Calculated properties

HSE06+D3 run on In12Y11PrS36 [Pm, no. 6] finished: unit cell volume = 1582 Å³, number of formula units Z = 1
DFT (r2SCAN) run on RhAg2TlF6 [R-3, no. 148] finished: volume of the unit cell (hexagonal axes) = 468.9 Å³, number of formula units Z = 3, volume per atom = 15.63 Å³
SG4 run on ZrHfSi4C6 [Cm, no. 8] finished: cell volume = 285.8 Å³, number of atoms in the cell = 24
PET-MAD-S 1.6 (machine-learned potential) run on AgNa4Cl5 [R-3m, no. 166] finished: unit cell volume (hexagonal axes, Z = 3) = 658.0 Å³, volume per atom = 21.93 Å³
hybrid DFT (HSE06) run on CuCoEr [Imma, no. 74] (remark: doubtful: it relaxed to a cell whose proportions differ from the given one's by over 8%) finished: unit cell volume (12 atoms) = 203.2 Å³
r2SCAN+rVV10 run on Rb2Bi6O3S6Cl2 [P-1] finished: unit-cell volume (Z = 2) = 958.0 Å³
SevenNet-l3i5 (machine-learned potential) run on Nb2TaN3 [I4/mmm, no. 139] (remark: doubtful: it relaxed to a cell whose proportions differ from the given one's by over 8%) finished: cell volume V = 135.5 Å³, number of formula units Z = 2, volume per atom = 11.29 Å³
r2SCAN+rVV10 run on K2BrCl5 [C2/m] finished: volume of the unit cell = 457.1 Å³, number of atoms in the cell = 16
DFT-PBEsol run on Ta7Si [I4/mmm, no. 139] finished: unit cell volume (Z = 2) = 275.0 Å³
r2SCAN+rVV10 run on AcLi6Sb3 [Immm, no. 71] finished: unit-cell volume (20 atoms) = 492.6 Å³, volume per atom = 24.63 Å³
MACE-MPA-0 (machine-learned potential) run on Zn2CdMgO4 [Cm, no. 8] finished: cell volume V = 214.4 Å³, number of formula units Z = 2
DFT (r2SCAN) run on FeMo20Si42 [P2, no. 3] finished: cell volume = 834.8 Å³, number of atoms in the cell = 63
DFT (r2SCAN) run on ZnIr2Mg [Fm-3m, no. 225] finished: conventional cell volume (16 atoms) = 225.0 Å³
PET-OMat-S (machine-learned potential) run on cubic perovskite TiPbO3 finished: unit cell volume (Z = 1) = 62.61 Å³
r2SCAN+rVV10 run on Ga3RhP2 [I-4m2, no. 119] finished: cell volume V (Z = 26) = 2858 Å³, volume per atom = 18.32 Å³
DFT (r2SCAN) run on Ga3Mn3Mg4 [R3, no. 146] finished: unit cell volume (hexagonal axes) = 4190 Å³, number of atoms in the cell = 240